Computed values

r²SCAN+rVV10 gives CaMgBi in I4/mmm a quadrupole coupling size (Mg) of 3.28 MHz, a highest NQR line (Mg) of 0.984 MHz, a field gradient Vzz (Bi) of 13.5 ×10²¹ V/m², a field gradient's asymmetry (Bi) of 0.00, a quadrupole coupling size (Bi) of 138 MHz and a highest NQR line (Bi) of 22.9 MHz.

r²SCAN+U+rVV10 predicts that Be₂MnI₈ in C2/m has a nearest neighbours (Be–I) of 2.37 Å and a nearest neighbours (Mn–I) of 2.77 Å.